Computed values

compound	symmetry	system	method	remark	result	measured
MnSbSe4	C2/m	-	r2SCAN+rVV10	-	mean Bader charge (Mn) 1.14 e; mean Bader charge (Sb) 1.13 e; mean Bader charge (Se) -0.57 e	-
Zn3AuSr2Ge4	P-4m2	-	r²SCAN	-	nearest neighbours (Zn–Ge) 2.48 Å; nearest neighbours (Au–Ge) 2.63 Å; nearest neighbours (Sr–Ge) 3.33 Å	-
HfTi3	Cmcm	-	r²SCAN	-	bulk modulus 114 GPa	-
SnSi3CGe3	Pmm2	P-for-C substitution, 1 in 4	PBEsol	-	density of states within about 0.4 eV of the Fermi level 0.163 states/eV per atom	-
In2AgY3	P-3m1	-	r²SCAN	-	formation energy -0.5 eV per atom	-
pyrite-type PdAs2(100)/tetragonal ZnGa2Te4(100) junction	-	-	r2SCAN+rVV10	this method failed a lab check: work of separation	work of separation 0.669 J/m²	-
L21 Co2CrGe	-	-	PBEsol+DMFT	-	largest lasting moment of a d shell in the paramagnet 2.842 μB; largest instantaneous moment of a d shell 3.224 μB	-
InZr2N MAX phase	-	-	r²SCAN	-	lattice constant a 3.292 Å; lattice constant c 14.90 Å; density 7.395 g/cm³; mean distance to the nearest neighbour 2.486 Å; shortest distance from Zr to its first shell of neighbours 2.275 Å; longest distance from Zr to its first shell of neighbours 2.275 Å	a = 3.27, c = 14.83 Å (MAX phase), density = 7.53 g/cm³ (theoretical density from lattice parameters)
BaYNi10	Pmmm	-	r²SCAN	-	nearest neighbours (Ni–Ni) 2.38 Å; nearest neighbours (Y–Ni) 2.78 Å; nearest neighbours (Ba–Ni) 2.94 Å	-
Li2MgHgI6	R3	-	r2SCAN+SOC	-	valence spin splitting 4 meV; valence spin splitting coefficient α 0.11 eV Å; conduction spin splitting 61 meV	-
AgPt2Se3	P-3m1	at 300 K	r²SCAN	-	median speed (heat carriers along the best direction) 1.3 km/s; median lifetime (heat carriers along the best direction) 10 ps	-
Al6Zn2Pt(100) slab	Immm	Al6Zn2Pt termination above Al6Zn2Pt	r²SCAN	-	tensile surface stress averaged over directions 1.5 N/m	-
InP2S6	R3	-	r2SCAN+rVV10	-	mean on site force constant (In) 95 N/m; mean on site force constant (P) 309 N/m; mean on site force constant (S) 141 N/m	-
Ag0.233Cu0.767AlO2	R-3m	randomly mixed alloy	r²SCAN	-	formation energy -2.3 eV per atom	-
Pd4Mg9Y11	Cmmm	-	r²SCAN	-	net magnetic moment 0.0 μB per atom	-
indium titanate	Pnma	small hole polaron	r²SCAN	-	trapping energy 0.71 eV; level above valence band 1.86 eV; distortion energy 1.15 eV; hopping barrier 0.35 eV	-
Zn4Ag3PdSr2	P-4m2	-	r²SCAN	-	electrons per atom (filled shells, Pd 4d) 9.7; band centre from the Fermi level (filled shells, Pd 4d) -2.84 eV; electrons per atom (filled shells, Ag 4d) 9.9; band centre from the Fermi level (filled shells, Ag 4d) -5.27 eV; electrons per atom (filled shells, Zn 3d) 10; band centre from the Fermi level (filled shells, Zn 3d) -7.48 eV	-
GdOsRhSi2	I-4m2	-	r²SCAN	-	sizes of spin moments (with spin-orbit coupling, Gd) 7.06 μB	-
C8H12CdN6O4S2	P21/c	-	r2SCAN+rVV10	-	distance to the next valence band 0.00 eV	-
Mo4W4V	Fmmm	-	r²SCAN	-	field gradient Vzz (V) 0.70 ×10²¹ V/m²; field gradient's asymmetry (V) 0.33; quadrupole coupling size (V) 0.883 MHz; highest NQR line (V) 0.187 MHz; field gradient Vzz (Mo) 0.87 ×10²¹ V/m²; field gradient's asymmetry (Mo) 0.46	-
NaMg16Zn15HTe31	Cm	-	HSEsol	-	formation energy -0.8 eV per atom	-
YbNaRb2Br6	Fm-3m	-	r2SCAN+rVV10	-	distance to the next valence band of its spin 0.00 eV	-
CaZrN2O8	P-3	-	r²SCAN	-	elastic constant C33 114.3 GPa; elastic constant C44 38.80 GPa; longitudinal speed of sound in a polycrystal 5.499 km/s	-
ZrMgSb2(10-10) slab	P-3m1	10.6 Å film	r2SCAN+SOC	-	work function 4.8 eV	-
potassium hexabromoiridate(IV)	Fm-3m	-	r2SCAN+rVV10	-	bulk modulus 21 GPa	-
tetragonal LaCuOSe(102)/orthorhombic ScAlN2(110) [wurtzite (10-10)] interface	-	-	r2SCAN+rVV10 with HSE06 band edges	-	valence offset (film less substrate) 0.94 eV; conduction offset (film less substrate) -0.65 eV	-
SnSiO3	R3m	-	LDA+U	-	calculated band gap 1.1 eV	-
C6Br4O6Ru2	C2/m	at 8 GPa	G0W0+BSE	-	binding energy of the lowest direct exciton 1.012 eV; energy of the lowest bright exciton 4.049 eV; refractive index at 589 nm with excitons 2.081	-
V2MgBa2Si4O14	P1	-	r2SCAN+U	-	mean Bader basin volume (Ba) 23.6 Å³; mean Bader basin volume (Mg) 5.2 Å³; mean Bader basin volume (V) 9.3 Å³; mean Bader basin volume (Si) 2.8 Å³; mean Bader basin volume (O) 16.1 Å³	-
PdNiSr2O5	Cmc21	-	r2SCAN+U	-	mean electron effective mass 1.40 electron masses	-
RhGeS	P21	-	r2SCAN shifted to the HSE06 gap	-	calculated onset above band gap 0.23 eV; onset of direct absorption at 10 per μm 1.40 eV; direct absorption at 589 nm 29 per μm; efficiency of an ideal solar cell 0.5 μm thick by direct absorption 24.7 %	-
PtSr4O6	R-3c	-	r²SCAN	-	specific heat at 300 K 0.367 J/(g K)	-